{"formula": "BaSi4O9", "sg": "P-6c2", "case": "Fe on Si's site, site 2c at 1/3 2/3 0", "xc": "r²SCAN with HSE06 band edges", "luminescence band width at 300 K for capture of an electron by the defect with charge +1 [eV]": 0.68}
{"formula": "In2Te3", "sg": "I41md", "case": "Mg on In's site", "xc": "r²SCAN+rVV10 with HSE06 band edges", "remark": "further charges may be stable", "luminescence band width at 300 K for capture of an electron by the defect with charge 0 [eV]": 0.23}
{"formula": "zinc-blende GaAs", "sg": "F-43m", "case": "Bi on Ga's site", "xc": "DD-RSH-CAM", "remark": "further charges may be stable", "emission FWHM at 300 K for hole capture in charge state 0 [eV]": 0.23}
{"formula": "LiSbF₆", "sg": "R3̄", "case": "H interstitial", "xc": "r²SCAN with HSE06 band edges", "emission FWHM at 300 K for hole capture in charge state 0 [eV]": 1.01}
{"formula": "wolframite-type ScTaO4", "sg": "P2/c", "case": "Zr on Sc's site", "xc": "r²SCAN with HSE06 band edges", "emission FWHM at 300 K for hole capture in charge state 0 [eV]": 0.66}
{"formula": "ordered CaZr₀.₅Ti₀.₅SiO₅", "sg": "P1̄", "case": "H interstitial", "xc": "r²SCAN with HSE06 band edges", "remark": "further charges may be stable", "emission FWHM at 300 K for hole capture in charge state 0 [eV]": 0.72}
{"formula": "Li₂In₂SiSe₆", "sg": "Cc", "case": "H interstitial", "xc": "r²SCAN+rVV10 with HSE06 band edges", "emission FWHM at 300 K for hole capture in charge state -1 [eV]": 0.41}
{"formula": "6H-perovskite Ba₃MgSb₂O₉", "case": "vacancy on the Mg sublattice", "xc": "r²SCAN with HSE06 band edges", "luminescence band width at 300 K for capture of an electron by the defect with charge -1 [eV]": 0.70}
{"formula": "Li6NBr3", "sg": "Ibca", "case": "Br vacancy, site 8d at 0.25 0.23 0", "xc": "r²SCAN with HSE06 band edges", "emission FWHM at 300 K for hole capture in charge state 0 [eV]": 0.54}
{"formula": "Ca₂SiB₂O₇", "sg": "P4̄2₁m", "case": "B on the Si site", "xc": "r²SCAN with HSE06 band edges", "remark": "further charges may be stable", "luminescence band width at 300 K for capture of an electron by the defect with charge 0 [eV]": 0.94}
{"formula": "B-Ta₂O₅", "case": "Cl on the O site, Wyckoff 4e, x = 0, y = 0.1, z = 0.25", "xc": "r²SCAN with HSE06 band edges", "remark": "further charges may be stable", "emission FWHM at 300 K for hole capture in charge state 0 [eV]": 0.54}
{"formula": "Rb₂SrThS₄", "sg": "P2/m", "case": "Ba on the Rb site, Wyckoff 1e, x = 0.5, y = 0.5, z = 0", "xc": "r²SCAN+rVV10 with HSE06 band edges", "remark": "further charges may be stable", "emission FWHM at 300 K for hole capture in charge state 0 [eV]": 0.35}
{"formula": "ZrF₄", "sg": "P2₁/c", "case": "Li interstitial", "xc": "r²SCAN with HSE06 band edges", "remark": "further charges may be stable", "emission FWHM at 300 K for hole capture in charge state 0 [eV]": 0.77}
{"formula": "CaGeSiO₅", "sg": "C2/c", "case": "Si on the Ge site", "xc": "r²SCAN with HSE06 band edges", "luminescence band width at 300 K for capture of an electron by the defect with charge +1 [eV]": 0.79}
{"formula": "InVO4", "sg": "Cmcm", "case": "F on O's site, site 8f at 0 0.25 0.05", "xc": "r²SCAN with HSE06 band edges", "remark": "further charges may be stable", "emission FWHM at 300 K for hole capture in charge state 0 [eV]": 0.69}
{"formula": "ScInTe3", "sg": "Cmc21", "case": "F on Te's site, site 4a at 0 0.4 0.69", "xc": "r²SCAN+rVV10 with HSE06 band edges", "luminescence band width at 300 K for capture of an electron by the defect with charge 0 [eV]": 0.33}